Computed values

DFT (r2SCAN) predicts that tetragonal AgAu$_{3}$Ba$_{2}$Sn$_{4}$ (#115) has a distance to the convex hull of 0.0 meV per atom, an energy of cohesion of 3.62 eV atom⁻¹, a total DOS at the Fermi energy of 0.41 per eV per atom, an unrenormalized Sommerfeld coefficient γ$_{0}$ of 9.6 mJ/(mol K²), a volumetric mass density of 9.12 g/cm³ and a formation energy per atom including spin-orbit coupling of -0.600 eV atom⁻¹.